First-principles data

Compound, Space group, Functional, Remark, Result
Cr13 Ga7 In6, #166, DFT-PBE, another spin order may be lower, total magnetic moment 1.61 μB per formula unit
Ca1 O3, #41, DFT-HSE06, -, magnetic moment 0.00 μB per formula unit
Ag1 Cl1 In2 S3, #44, DFT-r2SCAN, -, net magnetisation per formula unit 0.00 Bohr magnetons
orthorhombic Mn₂B, -, DFT-r2SCAN, -, total magnetic moment 0.00 μB per formula unit
La3Ni3Zn, Cmcm, r²SCAN+rVV10, -, net magnetic moment 0.00 μB per formula unit
Al3 Bi2 Sb1 V3, #5, DFT-PBE, another spin order may be lower, total spin moment 1.84 μB/formula unit
La1 S6 Sb3, #11, r²SCAN+D4, -, magnetic moment 0.00 μB/formula unit
Cu1 Mg3 O4, #166, PBEsol+U, another spin order may be lower, total spin moment 1.00 μB per formula unit
Ge2 Ir1 La2 Rh1, #115, DFT-r2SCAN, -, net magnetic moment 0.00 μB per formula unit
Cs2 Hf1 O12 W3, #212, DFT-r2SCAN, -, total magnetic moment per formula unit 0.00 μB
Mn3Bi2, Ibam, DFT-r2SCAN, -, magnetic moment per formula unit 5.03 μB
Na2La2V2SiO10, I4/mmm, DFT-r2SCAN, -, total spin moment 0.00 μB per formula unit